1. CoPt2Pd (P4/mmm): r²SCAN unit cell volume (4 atoms) 57.32 Å³
2. Ba2MoO4 (Pnma): r²SCAN unit cell volume 510.2 Å³, number of atoms in the cell 28
3. K2PtTe2 (Immm, #71): GGA-PBE unit cell volume (Z = 2) 336.8 Å³
4. MgGa2SnN4 (Pmm2): WC unit cell volume 99.16 Å³, number of formula units Z 1
5. AgAlMo3Nb3 (R3, #146): r²SCAN unit cell volume (hexagonal axes, Z = 3) 396.2 Å³, volume per atom 16.51 Å³
6. Cu3Nb2 (I4/mmm, #139): GGA-PBEsol unit cell volume (10 atoms) 140.4 Å³, volume per atom 14.04 Å³
7. GaInMgTe4 (I-4, #82): HSE unit cell volume 477.5 Å³, number of formula units Z 2
8. HgTe3Zn2 (Cc, #9): GGA-PBEsol unit cell volume 717.2 Å³, number of formula units Z 4, volume per atom 29.88 Å³
9. orthorhombic iron diselenide: GGA-PBE unit cell volume (6 atoms) 99.90 Å³
10. copper indium telluride (CuInTe2) (I-42d, #122): PET-OMat-S (machine-learned potential) unit cell volume 498.7 Å³, number of formula units Z 4
11. IrNiRu2 (P3m1, #156): PET-OMat-S (machine-learned potential) unit cell volume (4 atoms) 53.46 Å³, volume per atom 13.37 Å³
12. CuGa4Ni2 (P4/mmm, #123): r²SCAN unit cell volume (Z = 1) 93.73 Å³
13. MgZnO2 (I41/amd): r²SCAN unit cell volume 152.2 Å³, number of atoms in the cell 16, volume per atom 9.510 Å³
14. Cr3F7 (Cmcm, #63): r²SCAN+U unit cell volume (40 atoms) 588.8 Å³, volume per atom 14.72 Å³
15. MgPd2V (P4/mmm, #123): HSE unit cell volume (Z = 1) 58.56 Å³, volume per atom 14.64 Å³
16. Zr2ScRh3 (Immm): PET-OMat-S (machine-learned potential) unit cell volume 214.5 Å³, number of formula units Z 2
17. Cd8Mg2SSeTe8 (P1, #1): r²SCAN unit cell volume 661.1 Å³, number of formula units Z 1
18. CaGaPt2Si (I4mm, #107): HSE unit cell volume 178.4 Å³, number of atoms in the cell 10
19. LaNa3O3 (Pm-3m, #221): HSE unit cell volume (7 atoms) 114.6 Å³, volume per atom 16.37 Å³
20. Cu2V3W5 (R-3m, #166): r²SCAN unit cell volume (hexagonal axes) 437.1 Å³, number of formula units Z 3
21. NbNF2 (Pbca): r²SCAN+rVV10 unit cell volume (32 atoms) 377.6 Å³, volume per atom 11.80 Å³
22. Mo9Ni7P6 (P-1): r²SCAN unit cell volume (Z = 1) 276.1 Å³
23. Hf2LaNaO6 (Pmm2, #25): GGA-PBEsol unit cell volume 135.0 Å³, number of atoms in the cell 10
24. CaMgSc4Se8 (F-43m, #216): GGA-PBEsol unit cell volume (Z = 4) 1428 Å³
25. CuNi3Y2 (P63/mmc, #194): r²SCAN+rVV10 unit cell volume (12 atoms) 183.5 Å³
26. AsFe2Ni2P (R-3m, #166): PET-OMat-S (machine-learned potential) unit cell volume (hexagonal axes) 225.4 Å³, number of formula units Z 3
27. KInCl3 (R-3): GGA-PBEsol unit cell volume (hexagonal axes) 913.3 Å³, number of atoms in the cell 30
28. zinc-blende boron nitride: r²SCAN+rVV10 unit cell volume (8 atoms) 46.96 Å³, volume per atom 5.870 Å³
29. AlNiS7Y3 (P63, #173): PET-OMat-S (machine-learned potential) (remark: not the ground state) unit cell volume (Z = 2) 488.5 Å³
30. N3Nb2Ta3Zr (Cm, #8): r²SCAN unit cell volume 247.3 Å³, number of atoms in the cell 18, volume per atom 13.74 Å³
31. PtSbSe (Pmn21): r²SCAN+D3(BJ) unit cell volume (6 atoms) 133.6 Å³
32. BMn6Si2 (P-62m, #189): r²SCAN unit cell volume (9 atoms) 107.5 Å³